Computed values

AlAsO4 (space group I-4) by derived from diffusion Monte Carlo on cohesion (with LDA's fixed nodes) and from the RPA on formation and cohesion (on r²SCAN's orbitals) -> shortfall of the RPA's cohesive energy 0.30 eV per atom